Calculated properties

1. HfCl2 in R3m: rVV10 unit-cell volume (hexagonal axes) 191.0 Å³, number of atoms in the cell 9
2. RbBrF2 in R-3m: r²SCAN unit-cell volume (hexagonal axes) 323.0 Å³, number of atoms in the cell 12, volume per atom 26.92 Å³
3. Al4GaN3As2 in P1: MS-PBEl unit-cell volume (10 atoms) 147.7 Å³
4. HfTiFe3Sb2 in R3m: MACE-MPA-0 (machine-learned potential) unit-cell volume (hexagonal axes) 328.2 Å³, number of formula units Z 3, volume per atom 15.63 Å³
5. HfPt2S3Se3 in Cm: HSE06+D3(BJ) unit-cell volume 361.2 Å³, number of atoms in the cell 18
6. SrCdS2O8 in R-3: SevenNet-0 (machine-learned potential) unit-cell volume (hexagonal axes) 472.7 Å³, number of formula units Z 3
7. La2Rh3Al in R-3m: PET-OMat-S (machine-learned potential) unit-cell volume (hexagonal axes) 349.8 Å³, number of formula units Z 3, volume per atom 19.43 Å³
8. TlNbOBr4 in C2: r2SCAN+rVV10 unit-cell volume (14 atoms) 378.5 Å³
9. ordered AgGa0.125Al0.875Te2 in I-4: HSEsol unit-cell volume 1904 Å³, number of atoms in the cell 64
10. La2Ir in P-3m1: PET-OMat-S (machine-learned potential) unit-cell volume 104.9 Å³, number of atoms in the cell 3
11. Ba2GaSe4 in P21/c: optB86b-vdW unit-cell volume 1697 Å³, number of formula units Z 8
12. Cu5NiO8 in R-3m: CHGNet 0.3.0 (machine-learned potential) unit-cell volume (hexagonal axes) 429.5 Å³, number of formula units Z 3